Computed values

At the GFN1-xTB (tight binding) level, elemental ruthenium (at 3 gigapascals) (remark: without LO-TO splitting) shows a highest zone-center phonon frequency of 213 cm-1.